Simulation summary

r2SCAN+rVV10 gives amorphous Zn$_{0.58}$Sn$_{0.31}$Mg$_{0.11}$O$_{1.31}$ (remark: a learned potential made the glass) a minimum thermal conductivity at 300 K (Cahill-Pohl model) of 0.98 W/mK, a Cahill-Pohl lower limit to the thermal conductivity at high T of 1.1 W/mK, a longitudinal elastic wave speed of 5.36 km s⁻¹ and a S-wave velocity of 2.64 km s⁻¹. r2SCAN+rVV10 predicts that amorphous B57N38H5 at 3.420 g/cm³ (remark: a learned potential made the glass; the glass is under strong stress) has a minimum thermal conductivity at 300 K (Cahill-Pohl model) of 1.9 W/mK, a Cahill-Pohl lower limit to the thermal conductivity at high T of 6.0 W/mK, a longitudinal elastic wave speed of 15.5 km s⁻¹ and a S-wave velocity of 9.29 km s⁻¹. r2SCAN+rVV10 predicts that amorphous Ge31Te56Se13 (remark: a learned potential made the glass; its conductivities tend to be high) has a minimum thermal conductivity at 300 K (Cahill-Pohl model) of 0.26 W/mK, a Cahill-Pohl lower limit to the thermal conductivity at high T of 0.26 W/mK, a longitudinal elastic wave speed of 2.30 km s⁻¹ and a S-wave velocity of 1.25 km s⁻¹. r2SCAN+rVV10 gives amorphous Nb$_{0.78}$Ga$_{0.15}$Ti$_{0.07}$O$_{2.32}$ (remark: a learned potential made the glass; the cells have voids) a minimum thermal conductivity at 300 K (Cahill-Pohl model) of 0.87 W/mK, a Cahill-Pohl lower limit to the thermal conductivity at high T of 0.96 W/mK, a longitudinal elastic wave speed of 4.77 km s⁻¹ and a S-wave velocity of 2.65 km s⁻¹. r2SCAN+rVV10 gives amorphous Ge$_{0.42}$Si$_{0.22}$Te$_{0.36}$ (remark: a learned potential made the glass; its conductivities tend to be high) a minimum thermal conductivity at 300 K (Cahill-Pohl model) of 0.42 W/mK, a Cahill-Pohl lower limit to the thermal conductivity at high T of 0.43 W/mK, a longitudinal elastic wave speed of 3.33 km s⁻¹ and a S-wave velocity of 1.92 km s⁻¹. r2SCAN+rVV10 gives amorphous Ge$_{0.35}$S$_{0.65}$ (remark: a learned potential made the glass; its conductivities tend to be high) a minimum thermal conductivity at 300 K (Cahill-Pohl model) of 0.36 W/mK, a Cahill-Pohl lower limit to the thermal conductivity at high T of 0.37 W/mK, a longitudinal elastic wave speed of 2.88 km s⁻¹ and a S-wave velocity of 1.63 km s⁻¹. r2SCAN+rVV10 predicts that amorphous Hf55La36Ta9 oxide (remark: a learned potential made the glass) has a minimum thermal conductivity at 300 K (Cahill-Pohl model) of 0.78 W/mK, a Cahill-Pohl lower limit to the thermal conductivity at high T of 0.85 W/mK, a longitudinal elastic wave speed of 4.34 km s⁻¹ and a S-wave velocity of 2.23 km s⁻¹. r2SCAN+rVV10 predicts that amorphous Si37B35H28 at 2.081 g/cm³ (remark: a learned potential made the glass) has a minimum thermal conductivity at 300 K (Cahill-Pohl model) of 1.4 W/mK, a Cahill-Pohl lower limit to the thermal conductivity at high T of 1.8 W/mK, a longitudinal elastic wave speed of 7.72 km s⁻¹ and a S-wave velocity of 4.37 km s⁻¹. r2SCAN+rVV10 predicts that amorphous Si–C (38 at.% Si and 62 at.% C, density 2.567 g/cm³) (remark: a learned potential made the glass) has a minimum thermal conductivity at 300 K (Cahill-Pohl model) of 1.6 W/mK, a Cahill-Pohl lower limit to the thermal conductivity at high T of 2.4 W/mK, a longitudinal elastic wave speed of 10.1 km s⁻¹ and a S-wave velocity of 6.14 km s⁻¹. r2SCAN+rVV10 gives amorphous Ge$_{0.13}$Sb$_{0.07}$Se$_{0.8}$ (remark: a learned potential made the glass; its conductivities tend to be high) a minimum thermal conductivity at 300 K (Cahill-Pohl model) of 0.24 W/mK, a Cahill-Pohl lower limit to the thermal conductivity at high T of 0.25 W/mK, a longitudinal elastic wave speed of 2.10 km s⁻¹ and a S-wave velocity of 1.13 km s⁻¹. r2SCAN+rVV10 predicts that amorphous Si$_{0.86}$Ti$_{0.14}$O$_{2}$ (remark: a learned potential made the glass; the cells have voids) has a minimum thermal conductivity at 300 K (Cahill-Pohl model) of 0.99 W/mK, a Cahill-Pohl lower limit to the thermal conductivity at high T of 1.1 W/mK, a longitudinal elastic wave speed of 5.56 km s⁻¹ and a S-wave velocity of 3.26 km s⁻¹. r2SCAN+rVV10 gives amorphous Al88Hf12 oxide (remark: a learned potential made the glass) a minimum thermal conductivity at 300 K (Cahill-Pohl model) of 1.3 W/mK, a Cahill-Pohl lower limit to the thermal conductivity at high T of 1.7 W/mK, a longitudinal elastic wave speed of 7.20 km s⁻¹ and a S-wave velocity of 3.89 km s⁻¹. r2SCAN+rVV10 gives amorphous Zr89Ta11 oxide (remark: a learned potential made the glass) a minimum thermal conductivity at 300 K (Cahill-Pohl model) of 1.0 W/mK, a Cahill-Pohl lower limit to the thermal conductivity at high T of 1.2 W/mK, a longitudinal elastic wave speed of 5.68 km s⁻¹ and a S-wave velocity of 2.95 km s⁻¹. r2SCAN+rVV10 gives amorphous hafnium lanthanum silicon oxynitride (La/(Hf+La+Si) = 0.27, Si/(Hf+La+Si) = 0.17, N/(N+O) = 0.34) (remark: a learned potential made the glass) a minimum thermal conductivity at 300 K (Cahill-Pohl model) of 0.85 W/mK, a Cahill-Pohl lower limit to the thermal conductivity at high T of 0.94 W/mK, a longitudinal elastic wave speed of 4.75 km s⁻¹ and a S-wave velocity of 2.47 km s⁻¹. r2SCAN+rVV10 gives amorphous B61Si28Zr11 oxide (remark: a learned potential made the glass) a minimum thermal conductivity at 300 K (Cahill-Pohl model) of 0.87 W/mK, a Cahill-Pohl lower limit to the thermal conductivity at high T of 0.95 W/mK, a longitudinal elastic wave speed of 4.46 km s⁻¹ and a S-wave velocity of 2.57 km s⁻¹. r2SCAN+rVV10 predicts that amorphous Si84Al10Mg6 oxide (remark: a learned potential made the glass) has a minimum thermal conductivity at 300 K (Cahill-Pohl model) of 1.0 W/mK, a Cahill-Pohl lower limit to the thermal conductivity at high T of 1.2 W/mK, a longitudinal elastic wave speed of 5.96 km s⁻¹ and a S-wave velocity of 3.53 km s⁻¹. r2SCAN+rVV10 predicts that amorphous Al$_{0.76}$Zr$_{0.19}$Ti$_{0.05}$O$_{1.62}$ (remark: a learned potential made the glass) has a minimum thermal conductivity at 300 K (Cahill-Pohl model) of 1.3 W/mK, a Cahill-Pohl lower limit to the thermal conductivity at high T of 1.7 W/mK, a longitudinal elastic wave speed of 7.37 km s⁻¹ and a S-wave velocity of 3.96 km s⁻¹. r2SCAN+rVV10 gives amorphous B$_{0.47}$C$_{0.07}$N$_{0.46}$ (density 3.114 g/cm³) (remark: a learned potential made the glass; the glass is under strong stress) a minimum thermal conductivity at 300 K (Cahill-Pohl model) of 1.9 W/mK, a Cahill-Pohl lower limit to the thermal conductivity at high T of 4.8 W/mK, a longitudinal elastic wave speed of 13.8 km s⁻¹ and a S-wave velocity of 8.38 km s⁻¹. r2SCAN+rVV10 gives amorphous Sb$_{0.3}$P$_{0.08}$Te$_{0.62}$ (remark: a learned potential made the glass; its conductivities tend to be high) a minimum thermal conductivity at 300 K (Cahill-Pohl model) of 0.25 W/mK, a Cahill-Pohl lower limit to the thermal conductivity at high T of 0.25 W/mK, a longitudinal elastic wave speed of 2.30 km s⁻¹ and a S-wave velocity of 1.21 km s⁻¹. r2SCAN+rVV10 predicts that amorphous N50Si50 at 2.854 g/cm³ (remark: a learned potential made the glass) has a minimum thermal conductivity at 300 K (Cahill-Pohl model) of 1.5 W/mK, a Cahill-Pohl lower limit to the thermal conductivity at high T of 2.2 W/mK, a longitudinal elastic wave speed of 9.60 km s⁻¹ and a S-wave velocity of 5.70 km s⁻¹. r2SCAN+rVV10 gives amorphous Si$_{0.21}$As$_{0.46}$Se$_{0.33}$ (remark: a learned potential made the glass; its conductivities tend to be high) a minimum thermal conductivity at 300 K (Cahill-Pohl model) of 0.32 W/mK, a Cahill-Pohl lower limit to the thermal conductivity at high T of 0.33 W/mK, a longitudinal elastic wave speed of 2.57 km s⁻¹ and a S-wave velocity of 1.41 km s⁻¹. r2SCAN+rVV10 predicts that amorphous Sb$_{0.3}$Se$_{0.41}$S$_{0.29}$ (remark: a learned potential made the glass; its conductivities tend to be high) has a minimum thermal conductivity at 300 K (Cahill-Pohl model) of 0.29 W/mK, a Cahill-Pohl lower limit to the thermal conductivity at high T of 0.29 W/mK, a longitudinal elastic wave speed of 2.35 km s⁻¹ and a S-wave velocity of 1.28 km s⁻¹. r2SCAN+rVV10 predicts that amorphous Ag$_{0.07}$Sb$_{0.35}$Se$_{0.58}$ (remark: a learned potential made the glass; its conductivities tend to be high) has a minimum thermal conductivity at 300 K (Cahill-Pohl model) of 0.28 W/mK, a Cahill-Pohl lower limit to the thermal conductivity at high T of 0.29 W/mK, a longitudinal elastic wave speed of 2.38 km s⁻¹ and a S-wave velocity of 1.26 km s⁻¹. r2SCAN+rVV10 predicts that amorphous Al$_{0.59}$Hf$_{0.41}$O$_{1.71}$ (remark: a learned potential made the glass) has a minimum thermal conductivity at 300 K (Cahill-Pohl model) of 1.2 W/mK, a Cahill-Pohl lower limit to the thermal conductivity at high T of 1.4 W/mK, a longitudinal elastic wave speed of 5.96 km s⁻¹ and a S-wave velocity of 3.18 km s⁻¹. r2SCAN+rVV10 predicts that amorphous Sn$_{0.68}$Ga$_{0.14}$Al$_{0.09}$In$_{0.09}$O$_{1.84}$ (remark: a learned potential made the glass) has a minimum thermal conductivity at 300 K (Cahill-Pohl model) of 1.0 W/mK, a Cahill-Pohl lower limit to the thermal conductivity at high T of 1.1 W/mK, a longitudinal elastic wave speed of 5.48 km s⁻¹ and a S-wave velocity of 2.82 km s⁻¹. r2SCAN+rVV10 predicts that amorphous hafnium aluminum oxynitride (Al/(Hf+Al) = 0.11, N/(N+O) = 0.43) (remark: a learned potential made the glass) has a minimum thermal conductivity at 300 K (Cahill-Pohl model) of 0.95 W/mK, a Cahill-Pohl lower limit to the thermal conductivity at high T of 1.1 W/mK, a longitudinal elastic wave speed of 5.03 km s⁻¹ and a S-wave velocity of 2.66 km s⁻¹. r2SCAN+rVV10 gives amorphous Hf57Ta37Zr6 oxide (remark: a learned potential made the glass) a minimum thermal conductivity at 300 K (Cahill-Pohl model) of 0.83 W/mK, a Cahill-Pohl lower limit to the thermal conductivity at high T of 0.90 W/mK, a longitudinal elastic wave speed of 4.38 km s⁻¹ and a S-wave velocity of 2.27 km s⁻¹. r2SCAN+rVV10 gives amorphous Al65Si35 oxynitride with 18% N (remark: a learned potential made the glass) a minimum thermal conductivity at 300 K (Cahill-Pohl model) of 1.4 W/mK, a Cahill-Pohl lower limit to the thermal conductivity at high T of 1.9 W/mK, a longitudinal elastic wave speed of 7.88 km s⁻¹ and a S-wave velocity of 4.43 km s⁻¹. r2SCAN+rVV10 predicts that amorphous Ga$_{0.15}$Sb$_{0.13}$Te$_{0.72}$ (remark: a learned potential made the glass; its conductivities tend to be high) has a minimum thermal conductivity at 300 K (Cahill-Pohl model) of 0.24 W/mK, a Cahill-Pohl lower limit to the thermal conductivity at high T of 0.25 W/mK, a longitudinal elastic wave speed of 2.27 km s⁻¹ and a S-wave velocity of 1.21 km s⁻¹. r2SCAN+rVV10 gives amorphous lanthanum aluminum oxynitride (Al/(La+Al) = 0.39, N/(N+O) = 0.49) (remark: a learned potential made the glass) a minimum thermal conductivity at 300 K (Cahill-Pohl model) of 0.81 W/mK, a Cahill-Pohl lower limit to the thermal conductivity at high T of 0.89 W/mK, a longitudinal elastic wave speed of 5.05 km s⁻¹ and a S-wave velocity of 2.53 km s⁻¹. r2SCAN+rVV10 gives amorphous yttrium hafnium lanthanum oxynitride (Hf/(Y+Hf+La) = 0.38, La/(Y+Hf+La) = 0.23, N/(N+O) = 0.45) (remark: a learned potential made the glass) a minimum thermal conductivity at 300 K (Cahill-Pohl model) of 0.77 W/mK, a Cahill-Pohl lower limit to the thermal conductivity at high T of 0.84 W/mK, a longitudinal elastic wave speed of 4.68 km s⁻¹ and a S-wave velocity of 2.36 km s⁻¹. r2SCAN+rVV10 predicts that amorphous Si$_{0.91}$O$_{0.09}$ (density 2.335 g/cm³) (remark: a learned potential made the glass) has a minimum thermal conductivity at 300 K (Cahill-Pohl model) of 1.0 W/mK, a Cahill-Pohl lower limit to the thermal conductivity at high T of 1.3 W/mK, a longitudinal elastic wave speed of 7.53 km s⁻¹ and a S-wave velocity of 4.38 km s⁻¹.